Computed values

Q: What does hybrid DFT (HSE06) give for MnFeCo2Pd6 (space group P21/m) (remark: doubtful: it includes the strain energy of another functional's geometry)?
A: The formation energy is -0.39 eV per atom.

Task: estimate the hybrid DFT (HSE06) result for ScNbIr2Sb2(100) (space group Pmn21) (terminated by ScNbIr2Sb2 over ScNbIr2Sb2, from the bulk band edges).
Answer: surface ionization energy 4.28 eV

Task: estimate the r2SCAN0 result for Sr24CeHf5O36 (space group P-3).
Answer: formation energy -3.19 eV per atom

Q: What does hybrid DFT (HSE06) give for a Cr atom occupying a Sn lattice site in Ca2Al2Sn2O9 (space group Pbcn)?
A: The transition level above valence band (+2/+1) is 0.42 eV, the transition level below conduction band (+2/+1) is 4.41 eV, the transition level above valence band (+1/0) is 1.24 eV, the transition level below conduction band (+1/0) is 3.60 eV, the transition level above valence band (0/-1) is 2.49 eV and the transition level below conduction band (0/-1) is 2.35 eV.

Q: What does r2SCAN with HSE06 band edges give for a F atom occupying a S lattice site in Ag2MgSnS4 (space group I-4)?
A: The unpaired electrons (charge +1) is 0.00, the unpaired electrons (charge 0) is 1 and the unpaired electrons (charge -1) is 0.00.

Task: estimate the r2SCAN+U result for Fr2SrV4O12 (space group P4/mmm).
Answer: energy above hull 0.0 meV/atom, density 4.31 g/cm³ and formation energy with spin-orbit coupling -2.555 eV/atom

Q: What does DFT (r2SCAN) give for ScNb5Mo6 (space group Immm)?
A: The states at the Fermi level per eV per atom of its element (Sc 3d) is 0.98, the states at the Fermi level per eV per atom of its element (Nb 4d) is 0.45 and the states at the Fermi level per eV per atom of its element (Mo 4d) is 0.96.

Q: What does hybrid DFT (HSE06) give for Fr3Na(O2)4 (space group I-42m)?
A: The calculated least direct gap is 2.53 eV and the calculated band gap with spin-orbit coupling is 2.50 eV.